Calculated properties

When BaAl₁₂O₁₉ (P6₃mc, #186) is calculated with DFT-r2SCAN, the unit cell volume (Z = 2) is 599.7 Å³. When ScPdAgZn (F-43m) is calculated with DFT-r2SCAN, the unit cell volume (16 atoms) is 265.0 Å³ and the volume per atom is 16.56 Å³. When NbPd₂ (Immm, #71) is calculated with PET-OMat-S (machine-learned potential), the unit cell volume (6 atoms) is 95.92 Å³ and the volume per atom is 15.99 Å³. We ran SevenNet-0+D3(BJ) (machine-learned potential) on KNa₂Au₃P₂ (R3̄m, #166) and found that its unit cell volume (hexagonal axes) is 537.8 Å³ and its number of atoms in the cell is 24. We ran optB86b-vdW on SbSBr (Pnma, #62) and found that its unit cell volume (12 atoms) is 319.6 Å³ and its volume per atom is 26.63 Å³. When Ta₂WH₃ (Cccm, #66) is calculated with DFT-r2SCAN, the unit cell volume (24 atoms) is 236.9 Å³ and the volume per atom is 9.870 Å³. We ran DFT-r2SCAN on ordered Ba₀.₁₂₅Sr₀.₈₇₅Sn₂ (Pm, #6) and found that its unit cell volume (24 atoms) is 815.8 Å³. When LaBi₂O₆ (P3̄1m, #162) is calculated with DFT-r2SCAN, the unit cell volume is 144.3 Å³ and the number of formula units Z is 1. When Mn₃RhGe₄ (R3, #146) is calculated with DFT-r2SCAN, the unit cell volume (hexagonal axes, 24 atoms) is 343.0 Å³. We ran PET-OMAD-S (machine-learned potential) on WMo₂N₃ (Cmc2₁, #36) and found that its unit cell volume is 236.3 Å³, its number of formula units Z is 4 and its volume per atom is 9.844 Å³. We ran vdW-DF2 on Ta₂Re₄W (C2/m, #12) and found that its unit cell volume is 235.9 Å³ and its number of atoms in the cell is 14. We ran r²SCAN+rVV10 on Fr₂YInCl₆ (Fm3̄m, #225) and found that its unit cell volume (Z = 4) is 1412 Å³. When ScS₂ (C2/m, #12) is calculated with r²SCAN+rVV10, the unit cell volume (12 atoms) is 250.7 Å³. When Mg₇Li (P6̄m2, #187) is calculated with DFT-PBEsol, the unit cell volume (Z = 1) is 175.5 Å³ and the volume per atom is 21.94 Å³. When YSc₂GaO (Cmcm, #63) is calculated with r²SCAN+rVV10, the unit cell volume (20 atoms) is 358.6 Å³. We ran PET-OMAD-S (machine-learned potential) on RbCsAu₄AsP (F222, #22) (remark: doubtful: it relaxed to a cell whose proportions differ from the given one's by over 8%) and found that its unit cell volume is 1013 Å³, its number of formula units Z is 4 and its volume per atom is 31.65 Å³. When alpha-Cr is calculated with DFT-PBEsol (remark: doubtful), the unit cell volume (2 atoms) is 22.24 Å³ and the volume per atom is 11.12 Å³. When W₅SiB₂ (I4/mcm, #140) is calculated with DFT-r2SCAN, the unit cell volume (Z = 4) is 403.2 Å³. When ZnAl2ZrN4 (Pm) is calculated with PET-MAD-S 1.6+D3(BJ) (machine-learned potential), the unit cell volume (Z = 1) is 94.86 Å³. We ran DFT-PBEsol on HfZrAs₂S₂ (Imm2, #44) and found that its unit cell volume is 221.3 Å³ and its number of formula units Z is 2. We ran DFT-HSE06 on NaNiO2 (C2/c) and found that its unit cell volume is 155.0 Å³ and its number of atoms in the cell is 16. When TaPd₆Cu₅ (Cmmm, #65) is calculated with DFT-r2SCAN, the unit cell volume (Z = 2) is 329.3 Å³ and the volume per atom is 13.72 Å³. We ran DFT-r2SCAN on SnCuP (P-62m) and found that its unit cell volume (9 atoms) is 161.4 Å³. We ran DFT-r2SCAN on Ag₂HgSiSe₂S₂ (C2, #5) and found that its unit cell volume is 382.4 Å³ and its number of atoms in the cell is 16. When LiAgO₂ (Pmna, #53) is calculated with DFT-HSE06, the unit cell volume is 92.24 Å³, the number of formula units Z is 2 and the volume per atom is 11.53 Å³. When KCuF₃ (P4/mbm, #127) is calculated with DFT-r2SCAN, the unit cell volume is 132.6 Å³, the number of atoms in the cell is 10 and the volume per atom is 13.26 Å³. We ran DFT-PBEsol on Sc₅AlN₆ (C2/m, #12) and found that its unit cell volume (24 atoms) is 258.2 Å³ and its volume per atom is 10.76 Å³. We ran optB88-vdW on Nb₅Al₂C₃ (R3̄m, #166) and found that its unit cell volume (hexagonal axes) is 420.3 Å³ and its number of atoms in the cell is 30. When HfZr4N5 (Immm) is calculated with SevenNet-0 (machine-learned potential), the unit cell volume is 243.6 Å³ and the number of formula units Z is 2. When CsVTeO₆ (Imma, #74) is calculated with DFT-r2SCAN, the unit cell volume is 504.7 Å³, the number of formula units Z is 4 and the volume per atom is 14.02 Å³. We ran DFT-HSE06 on Li2ZnSnSe2Te2 (C2) and found that its unit cell volume is 442.5 Å³ and its number of atoms in the cell is 16. We ran PET-MAD-S 1.6 (machine-learned potential) on InGa₃Al₂N₆ (Cm, #8) and found that its unit cell volume (24 atoms) is 280.3 Å³.